Calculated properties

DFT-r2SCAN run on Ti2Si3C5 in R3m finished: unit cell volume (hexagonal axes, 30 atoms) = 342.2 Å³